Calculated properties

Calculations on orthorhombic ScAlTiO<sub>5</sub> (No. 62) (temperature: 300) with Boltzmann equation in PET-MAD, on a structure that the potential relaxed and DFT didn't yield an average lattice thermal conductivity at room temperature from the Boltzmann transport equation with a machine-learned potential of 8.17 W/m-K, a highest principal lattice thermal conductivity at room temperature from the Peierls–Boltzmann equation with a machine-learned force field of 9.60 W/m-K, a Boltzmann-transport lattice thermal conductivity κ<sub>l</sub> along the poorest-conducting direction at room temperature from a machine-learned force field of 7.38 W/m-K, a ratio of κ<sub>L</sub> along the most conductive direction to that along the least conductive at room temperature (Boltzmann transport, ML interatomic potential) of 1.30, a direction-averaged LTC in the isotopically pure limit at room temperature (MLP-based phonon BTE) of 8.18 W/m-K and a phonon ⟨Γ/ω⟩ at room temperature (MLIP, BTE) of 2.40 %.